First-principles data

When diamond (carbon) is calculated with GGA-PBEsol, the conventional cell volume is 44.93 Å³, the number of atoms in the cell is 8 and the volume per atom is 5.616 Å³. We ran HSE on orthorhombic Ag2K2GeS4 in I222, No. 23 and found that its unit cell volume (Z = 4) is 934.6 Å³.